Simulation summary

When MgRuO$_{4}$ (No. 30) is calculated with r²SCAN-L, the volume of the conventional unit cell is 126.5 Å³, the number of formula units Z is 2 and the volume per atom is 10.54 Å³. We ran DFT-LDA on In3AlAs2Sb2 (Fmm2) and found that its volume of the conventional unit cell is 920.2 Å³ and its number of formula units Z is 4. When TiMo$_{5}$N$_{6}$ (No. 12) is calculated with GGA-PBE, the volume of the conventional unit cell is 242.5 Å³ and the number of atoms in the cell is 24. When Bi2O2Se (I4/mmm) is calculated with N12, the volume of the conventional unit cell is 183.0 Å³, the number of formula units Z is 2 and the volume per atom is 18.30 Å³. When FeCo$_{3}$Ga$_{2}$ (No. 164) is calculated with r²SCAN, the volume of the conventional unit cell (12 atoms) is 138.7 Å³. We ran LAK on CuAl2-type FeGe$_{2}$ and found that its volume of the conventional unit cell is 183.0 Å³, its number of atoms in the cell is 12 and its volume per atom is 15.25 Å³. When L12 MnNi$_{3}$ (No. 221) is calculated with SevenNet-0 (machine-learned potential), the volume of the conventional unit cell (4 atoms) is 45.07 Å³. When NaMnO$_{2}$ (No. 13) is calculated with r²SCAN, the volume of the conventional unit cell is 85.59 Å³ and the number of atoms in the cell is 8.